Computed values

r²SCAN predicts that PbCdGeO$_5$ in C2/c has a lead 6s occupation number per atom of 0.9, a DOS-weighted average of E − E$_{VBM}$ over occupied Pb 6s states of -6.87 eV, a lead 6p occupation number per atom of 0.9, a DOS-weighted average of E − E$_{VBM}$ over occupied Pb 6p states of -3.33 eV, a cadmium 4d occupation number per atom of 9.9 and a DOS-weighted average of E − E$_{VBM}$ over occupied Cd 4d states of -6.11 eV.
r2SCAN+U predicts that Li5Ni3Ti2O10 in P-1 has a volume of 8.8 Å³ per atom.